At the PET-MAD, harmonic, on a structure that the potential relaxed and DFT didn't level, Ba3CaGeN4 (P212121) shows an upper-to-lower edge frequency ratio of the lowest phonon band gap (machine-learning potential, 1 if no gap) of 1.04, a ZPE (MLIP) of 48.7 meV atom⁻¹ and a MLIP vibrational entropy S_vib at 298 K of 251.1 J/(mol K).
According to r²SCAN+rVV10, amorphous Se48Te27Ge25 (remark: a learned potential made the glass) has a vibrational entropy (300 K) of 5.17 k_B per atom and a vibrational zero-point energy of 25.5 meV atom⁻¹.